Computed values

Ca(NH2SO3)2·4H2O (C2/c)
functional: r2SCAN+rVV10
shear modulus of elasticity: 14.5 GPa
tensile modulus: 38.0 GPa
ν: 0.31
density: 2.08 g/cm3
bulk modulus −V(∂P/∂V): 30.4 GPa
elastic anisotropy (universal index): 0.79

Mg5Au (Cmcm)
functional: DFT (r2SCAN)
shear modulus of elasticity: 21.5 GPa
tensile modulus: 55.7 GPa
ν: 0.30
density: 4.15 g/cm3
bulk modulus −V(∂P/∂V): 43.3 GPa
elastic anisotropy (universal index): 1.6

Ta7In (Cmmm)
functional: DFT (r2SCAN)
shear modulus of elasticity: 68.3 GPa
tensile modulus: 182 GPa
ν: 0.33
density: 15.6 g/cm3
bulk modulus −V(∂P/∂V): 184 GPa
elastic anisotropy (universal index): 0.26

VNi4Ga3 (P4/mmm)
functional: DFT (r2SCAN)
shear modulus of elasticity: 56.1 GPa
tensile modulus: 152 GPa
ν: 0.36
density: 8.58 g/cm3
bulk modulus −V(∂P/∂V): 181 GPa
elastic anisotropy (universal index): 4.6

ordered Mg0.5Cd0.5Te (Pmc21)
functional: r2SCAN+rVV10
shear modulus of elasticity: 12.8 GPa
tensile modulus: 34.7 GPa
ν: 0.36
density: 4.78 g/cm3
bulk modulus −V(∂P/∂V): 40.3 GPa
elastic anisotropy (universal index): 0.24

TaCrP (Pnma)
functional: DFT (r2SCAN)
shear modulus of elasticity: 140 GPa
tensile modulus: 349 GPa
ν: 0.25
density: 10.9 g/cm3
bulk modulus −V(∂P/∂V): 233 GPa
elastic anisotropy (universal index): 0.24

FeBe12 (I4/mmm)
functional: DFT (r2SCAN)
shear modulus of elasticity: 126 GPa
tensile modulus: 280 GPa

Pd8Se (I4/mmm)
functional: DFT (r2SCAN)
shear modulus of elasticity: 22.2 GPa
tensile modulus: 63.7 GPa
ν: 0.44
density: 11.3 g/cm3
bulk modulus −V(∂P/∂V): 171 GPa
elastic anisotropy (universal index): 8.7

BaSb2Se4 (P21/c)
functional: r2SCAN+rVV10
shear modulus of elasticity: 15.3 GPa
tensile modulus: 39.4 GPa
ν: 0.29
density: 5.59 g/cm3
bulk modulus −V(∂P/∂V): 30.6 GPa
elastic anisotropy (universal index): 0.37

La3Al2RhO9 (P-3m1)
functional: DFT (r2SCAN)
shear modulus of elasticity: 104 GPa
tensile modulus: 267 GPa
ν: 0.28
density: 7.03 g/cm3
bulk modulus −V(∂P/∂V): 207 GPa
elastic anisotropy (universal index): 0.08

alpha-europium(II) metaborate
functional: DFT (r2SCAN)
shear modulus of elasticity: 37.9 GPa
tensile modulus: 97.8 GPa
ν: 0.29
density: 4.62 g/cm3
bulk modulus −V(∂P/∂V): 61.5 GPa
elastic anisotropy (universal index): 3.6
expt.: density = 4.61 g/cm³

Hf4WZn3 (P4/mmm)
functional: DFT (r2SCAN)
shear modulus of elasticity: 63.6 GPa
tensile modulus: 165 GPa
ν: 0.29
density: 12.6 g/cm3
bulk modulus −V(∂P/∂V): 132 GPa
elastic anisotropy (universal index): 0.71